PBEsol predicts that Ti$_{2}$V$_{2}$Ir (space group I4/mmm) has a unit cell volume (Z = 2) of 141.3 Å³.

r2SCAN50 gives Ga$_{5}$AlAs$_{2}$Sb$_{4}$ (space group P3m1) a unit cell volume of 312.6 Å³ and a number of atoms in the cell of 12.

PBEsol gives Hf2TaWC4 (space group Pmmn) a conventional cell volume of 180.2 Å³ and a number of formula units Z of 2.

r2SCAN+D4 gives orthorhombic LiCuVO$_{4}$ a conventional cell volume of 280.6 Å³ and a number of atoms in the cell of 28.

r2SCAN predicts that AlTaO4 (space group I41/a) has a volume of the unit cell (Z = 4) of 229.8 Å³.

HSE06 gives CuSn (space group P21/m) a conventional cell volume of 74.38 Å³ and a number of atoms in the cell of 4.

r2SCAN predicts that Sc$_{3}$Zr$_{4}$Ti (space group Pmm2) has a unit cell volume of 182.2 Å³, a number of atoms in the cell of 8 and a volume per atom of 22.78 Å³.

r2SCAN predicts that Sr2AgIn4Ga3 (space group P-4m2) has a conventional cell volume of 248.6 Å³ and a number of atoms in the cell of 10.

r2SCAN gives NaCa5TaO8 (space group Immm) a conventional cell volume of 425.7 Å³, a number of formula units Z of 2 and a volume per atom of 14.19 Å³.

MACE-MPA-0 (machine-learned potential) predicts that Ge$_{4}$Te$_{7}$Se (space group P3m1) has a cell volume V of 327.8 Å³ and a number of formula units Z of 1.

PBEsol gives In$_{2}$NAs (space group Pmc2$_{1}$) a conventional cell volume of 168.4 Å³ and a number of formula units Z of 2.

r2SCAN predicts that LuNiIn$_{2}$ (space group Cmcm) has a volume of the unit cell of 317.5 Å³ and a number of formula units Z of 4.

LDA predicts that Sn$_{2}$CO (space group R-3m) has a conventional cell volume (hexagonal axes, 12 atoms) of 170.1 Å³ and a volume per atom of 14.17 Å³.

LDA predicts that La$_{2}$Se$_{3}$ (space group R-3m) has a volume of the unit cell (hexagonal axes) of 469.8 Å³, a number of atoms in the cell of 15 and a volume per atom of 31.32 Å³.

r2SCAN gives TbDy$_{2}$Pd (space group Pnma) a unit cell volume (Z = 4) of 441.3 Å³.

PBEsol gives MnIr$_{2}$Ni$_{6}$ (space group P-1) (remark: not the ground state) a volume of the unit cell (9 atoms) of 102.7 Å³.

PET-OMat-S (machine-learned potential) predicts that AgAlS$_{2}$ (space group P-4m2) has a volume of the unit cell (4 atoms) of 86.26 Å³ and a volume per atom of 21.57 Å³.

MACE-MPA-0 (machine-learned potential) gives TiSnSi$_{2}$O$_{8}$ (space group Pmmm) a unit-cell volume of 118.4 Å³ and a number of formula units Z of 1.

r2SCAN gives AgZn4Ga (space group C2/m) a volume of the unit cell (Z = 2) of 187.1 Å³.

PBEsol gives Cd$_{2}$Mg$_{4}$SOTe$_{4}$ (space group C2) a volume of the unit cell of 653.8 Å³, a number of atoms in the cell of 24 and a volume per atom of 27.24 Å³.

r2SCAN gives Rb$_{4}$AuCl$_{3}$ (space group Pm-3m) a unit-cell volume of 301.0 Å³ and a number of atoms in the cell of 8.

SevenNet-0 (machine-learned potential) predicts that RuPt$_{2}$Al$_{4}$ (space group C2/m) has a volume of the unit cell (Z = 2) of 221.7 Å³.

PBEsol gives LaScTe (space group P4/nmm) a cell volume of 161.4 Å³ and a number of atoms in the cell of 6.

WC predicts that SiGe5 (space group Imm2) has a volume of the conventional unit cell (Z = 2) of 269.3 Å³.